First-principles data

HSE06 gives K₂TbScTe₄ [P2/m] (remark: 4f levels left out) a theoretical direct gap E_g^dir of 1.68 eV, a theoretical energy gap including spin-orbit interaction of 1.39 eV and a theoretical min. direct gap (incl. SOC) of 1.39 eV.

r2SCAN gives a BaAuSn₃(112) slab [I4mm] (remark: on the Sn side of (112), O next to Ba and Sn, H to Sn) a r2SCAN dissociative adsorption energy of H₂O (adjacent fragments) of -0.39 eV.

r2SCAN with HSE06 band edges predicts that antisite magnesium on the barium sublattice (MgBa) in tetragonal Ba₂MgSi₂O₇ has a zero-phonon line (ZPL) for electron capture at q = +1 of 4.97 eV, a lattice reorganization energy λ (e⁻ capture, initial q = +1) of 1.25 eV, a mean phonon energy of the q → q − 1 electron-capture transition with q = +1 of 69 meV, a Huang–Rhys factor (lower bound) for electron capture in the +1 charge state of 18.2, a classical ΔE_b for nonradiative electron capture at charge +1 of 2.78 eV and a peak emission energy E_em for electron capture at charge +1 (if radiative) of 3.72 eV.

DD-RSH-CAM predicts that S vacancy in YAuS2 [R-3m] has a (2+/0) CTL above the VBM of 1.03 eV and a (2+/0) CTL below the CBM of 2.35 eV.

r2SCAN gives Ti₃CrNi₁₂ [P4/mmm] an average Bader charge of Ti of 1.45 e, an average Bader charge of Cr of 0.85 e and an average Bader charge of Ni of -0.43 e.

r2SCAN predicts that Ca₃Pt₄Al₇ [C2/m] has a per-atom electron population of the occupied Pt(5d) states of 9.2, a barycentre of the filled part of the Pt 5d band referenced to the Fermi energy of -3.90 eV, a per-atom electron population of the occupied Al(3p) states of 2.3 and a barycentre of the filled part of the Al 3p band referenced to the Fermi energy of -3.39 eV.

r2SCAN predicts that Sc₆Rh₅Ge [Immm] has a spectral position of the reflectivity minimum of 480 nm and a R at the reflectance dip of 29 %.

r2SCAN+rVV10 shifted to the HSE06 gap predicts that Fr2SeO3 [P-3m1] has a static index of refraction (electronic only) of 1.74, an electronic contribution to the dielectric constant of 3.03, an optical constant n at 589 nm of 1.77, an optical birefringence (λ → ∞) of 0.064, a birefringence value (Δn) at λ = 589 nm of 0.068 and a V-number of 41.